First-principles data

r²SCAN gives Li2O (P-6) a unit cell volume (21 atoms) of 162.5 Å³.
r²SCAN+rVV10 gives ClK5O (#15) a unit cell volume (28 atoms) of 1079 Å³ and a volume per atom of 38.55 Å³.
N12 predicts that AuCs3I2 (#139) has a unit cell volume of 683.7 Å³, a number of formula units Z of 2 and a volume per atom of 56.97 Å³.
GFN1-xTB (tight binding) gives Ga2O4Zn spinel a unit cell volume (56 atoms) of 654.2 Å³.
r²SCAN predicts that BiInO4 (P-421m) has a unit cell volume (12 atoms) of 160.8 Å³.
r²SCAN predicts that Al4ScY3 (#123) has a unit cell volume of 178.5 Å³ and a number of atoms in the cell of 8.
r²SCAN predicts that Nb3W (#225) has a unit cell volume (16 atoms) of 279.9 Å³.
r²SCAN predicts that AlGaNi4ScTi (#44) has a unit cell volume of 437.8 Å³ and a number of formula units Z of 4.
r²SCAN predicts that CrB-type HfAl (Cmcm) has a unit cell volume of 150.2 Å³ and a number of atoms in the cell of 8.
r²SCAN predicts that ScSn4TiZr4 (#83) has a unit cell volume (Z = 1) of 224.8 Å³.
GGA-PBEsol gives CdHfO3 (#161) a unit cell volume (hexagonal axes, 30 atoms) of 379.9 Å³.
r²SCAN gives B4AsP3 (I-42m) a unit cell volume (16 atoms) of 194.2 Å³.
r²SCAN predicts that VCr4Ir5 (P4/mmm) has a unit cell volume (Z = 1) of 136.4 Å³.
r²SCAN predicts that DyAcSi (Pnma) has a unit cell volume (Z = 4) of 355.6 Å³.
r²SCAN+rVV10 gives SiP2N4S (Pmmn) a unit cell volume of 248.3 Å³ and a number of formula units Z of 2.
GGA-PBEsol gives HfZrO4 (Pc) a unit cell volume of 132.7 Å³, a number of atoms in the cell of 12 and a volume per atom of 11.06 Å³.